NiRhAs (space group P4/nmm), conduction electrons by HSE06 + spin-orbit coupling → Seebeck coefficient at 300 K (doping 1e+18 per cm³) -5 μV/K, Seebeck coefficient at 300 K (doping 1e+19 per cm³) -5 μV/K, Seebeck coefficient at 300 K (doping 1e+20 per cm³) -5 μV/K, Seebeck coefficient at 300 K (doping 1e+21 per cm³) -4 μV/K
Ag$_2$InGaTe$_4$ (space group I$\bar{4}$2m), conduction electrons by HSE06 + spin-orbit coupling → Seebeck coefficient at 300 K (doping 1e+18 per cm³) -173 μV/K, Seebeck coefficient at 300 K (doping 1e+19 per cm³) -73 μV/K, Seebeck coefficient at 300 K (doping 1e+20 per cm³) -52 μV/K
mullite-type PbAlO(BO$_3$), p-type carriers by HSE06 + spin-orbit coupling → Seebeck coefficient at 300 K (doping 1e+18 per cm³) 528 μV/K, Seebeck coefficient at 300 K (doping 1e+19 per cm³) 331 μV/K, Seebeck coefficient at 300 K (doping 1e+20 per cm³) 150 μV/K, Seebeck coefficient at 300 K (doping 1e+21 per cm³) 38 μV/K
Li3LaBi2 (space group P-3m1), electrons by HSE06 + spin-orbit coupling → Seebeck coefficient at 300 K (doping 1e+18 per cm³) -20 μV/K, Seebeck coefficient at 300 K (doping 1e+19 per cm³) -23 μV/K, Seebeck coefficient at 300 K (doping 1e+20 per cm³) -41 μV/K, Seebeck coefficient at 300 K (doping 1e+21 per cm³) -40 μV/K
Ba2MgP2 (space group Ibam), holes by r2SCAN + spin-orbit coupling (remark: The undoped crystal's own electrons and holes change the coefficient by 10 μV/K or more up to 10¹⁸ per cm³ at 900 K, and the second set's often at heavier doping and lower temperature too. Those values hang on the gap, and on giving electrons and holes the same relaxation time. r2SCAN usually makes a gap too narrow. HSE06 gives these bands a gap of 1.27 eV) → Seebeck coefficient at 300 K (doping 1e+18 per cm³) 414 μV/K, Seebeck coefficient at 300 K (doping 1e+19 per cm³) 228 μV/K, Seebeck coefficient at 300 K (doping 1e+20 per cm³) 121 μV/K, Seebeck coefficient at 300 K (doping 1e+21 per cm³) 61 μV/K
Hf2ZrPt4Sb4 (space group I-42m), electrons by r2SCAN + spin-orbit coupling (remark: The undoped crystal's own electrons and holes change the coefficient by 10 μV/K or more up to 10¹⁸ per cm³ at 900 K, and the second set's often at heavier doping and lower temperature too. Those values hang on the gap, and on giving electrons and holes the same relaxation time. HSE06 gives these bands a gap of 1.33 eV) → Seebeck coefficient at 300 K (doping 1e+18 per cm³) -491 μV/K, Seebeck coefficient at 300 K (doping 1e+19 per cm³) -301 μV/K, Seebeck coefficient at 300 K (doping 1e+20 per cm³) -163 μV/K, Seebeck coefficient at 300 K (doping 1e+21 per cm³) -77 μV/K
magnesium aluminate spinel, conduction electrons by HSE06 + spin-orbit coupling → Seebeck coefficient at 300 K (doping 1e+18 per cm³) -372 μV/K, Seebeck coefficient at 300 K (doping 1e+19 per cm³) -184 μV/K, Seebeck coefficient at 300 K (doping 1e+20 per cm³) -54 μV/K
bis(thiourea) cadmium thiocyanate (Cd(CH$_4$N$_2$S)$_2$(SCN)$_2$) (space group P$\bar{1}$), conduction electrons by HSE06 + spin-orbit coupling → Seebeck coefficient at 300 K (doping 1e+18 per cm³) -642 μV/K, Seebeck coefficient at 300 K (doping 1e+19 per cm³) -445 μV/K, Seebeck coefficient at 300 K (doping 1e+20 per cm³) -259 μV/K, Seebeck coefficient at 300 K (doping 1e+21 per cm³) -109 μV/K
cubic hafnium tungstate, p-type carriers by r2SCAN + spin-orbit coupling (remark: The holes are so heavy that they may hop rather than move in bands, which the calculation assumes) → Seebeck coefficient at 300 K (doping 1e+18 per cm³) 757 μV/K, Seebeck coefficient at 300 K (doping 1e+19 per cm³) 559 μV/K, Seebeck coefficient at 300 K (doping 1e+20 per cm³) 361 μV/K, Seebeck coefficient at 300 K (doping 1e+21 per cm³) 167 μV/K
Ca$_2$GeB$_2$O$_7$ (space group P$\bar{4}$2$_1$m), p-type carriers by r2SCAN + spin-orbit coupling (remark: The holes are so heavy that they may hop rather than move in bands, which the calculation assumes) → Seebeck coefficient at 300 K (doping 1e+18 per cm³) 821 μV/K, Seebeck coefficient at 300 K (doping 1e+19 per cm³) 623 μV/K, Seebeck coefficient at 300 K (doping 1e+20 per cm³) 425 μV/K, Seebeck coefficient at 300 K (doping 1e+21 per cm³) 227 μV/K
stannite Cu2HgSnTe4, p-type conduction by HSE06 + spin-orbit coupling → Seebeck coefficient at 300 K (doping 1e+18 per cm³) 327 μV/K, Seebeck coefficient at 300 K (doping 1e+19 per cm³) 185 μV/K, Seebeck coefficient at 300 K (doping 1e+20 per cm³) 88 μV/K, Seebeck coefficient at 300 K (doping 1e+21 per cm³) 28 μV/K